Simulation summary

Q: What does r²SCAN give for Ag<sub>5</sub>Zn (Pmmm)?
A: The lowest optical-branch frequency at the BZ center (negative for an imaginary mode) is 38.51 1/cm.

Task: estimate the HSE06 result for CsCl-type IrAl ((110)-plane biaxial strain: +0.75%).
Answer: lowest optical-branch frequency at the BZ center (negative for an imaginary mode) 275.4 1/cm

Q: What does PET-OMat-S (machine-learned potential) give for FeB<sub>2</sub>O<sub>4</sub> (C2/c) (remark: not the ground state)?
A: The lowest optical-branch frequency at the BZ center (negative for an imaginary mode) is 141.8 1/cm.

Q: What does r²SCAN give for ZrRu<sub>2</sub>Zn (P4/mmm)?
A: The lowest optical-branch frequency at the BZ center (negative for an imaginary mode) is 92.82 1/cm.

Q: What does r²SCAN give for LaCu<sub>2</sub>Sn<sub>3</sub> (P6/mmm)?
A: The lowest optical-branch frequency at the BZ center (negative for an imaginary mode) is -25.17 1/cm.

Q: What does LDA give for GeO (Imm2)?
A: The lowest optical-branch frequency at the BZ center (negative for an imaginary mode) is 127.3 1/cm.

Task: estimate the HISS+SOC result for NaCl-type GaTe (uniaxial [111] strain of -2%).
Answer: lowest optical-branch frequency at the BZ center (negative for an imaginary mode) 54.93 1/cm

Q: What does r²SCAN give for GaAl<sub>2</sub>B<sub>2</sub>N<sub>5</sub> (Cm) (+3.6% shear deformation between [001] and [010])?
A: The lowest optical-branch frequency at the BZ center (negative for an imaginary mode) is 181.1 1/cm.